First-principles data

| crystal | space group | system | method | isochoric heat capacity [MJ/(m³ K)] | cubic forces at classical thermal displacements percent of harmonic |
|---|---|---|---|---|---|
| SrSiF6 | R-3m | at 300 K | r2SCAN meta-GGA | 2.72 | 13 |